Simulation summary

Compound; Symmetry; Method; Result
GaZrBr7; Pc; r2SCAN+rVV10; "electron density of states mass 7.8 m_e; effective density of conduction states at 300 K 5.5e+20 per cm³; distance to the next conduction band 0.00 eV; hole mass 10 m_e; hole density of states mass 7.8 m_e; effective density of valence states at 300 K 5.5e+20 per cm³"
triclinic InTiF₆; P1̄; r2SCAN+U; "electron density of states mass 2.0 m_e; effective density of conduction states at 300 K 7.2e+19 per cm³; distance to the next conduction band of its spin 0.19 eV; distance to the conduction bottom of the other spin 0.41 eV; hole mass 20 m_e; hole density of states mass 14 m_e"
rhombohedral CsNa₂SbCl₆; R3; r2SCAN+rVV10; "electron density of states mass 2.3 m_e; effective density of conduction states at 300 K 8.9e+19 per cm³; distance to the next conduction band 0.16 eV; hole mass 18 m_e; hole density of states mass 20 m_e; effective density of valence states at 300 K 2.2e+21 per cm³"
monoclinic RbTl₂NbBr₈; P2/m; r2SCAN+rVV10; "electron density of states mass 3.0 m_e; effective density of conduction states at 300 K 1.3e+20 per cm³; distance to the next conduction band 0.07 eV; hole mass 0.88 m_e; hole density of states mass 2.1 m_e; effective density of valence states at 300 K 7.6e+19 per cm³"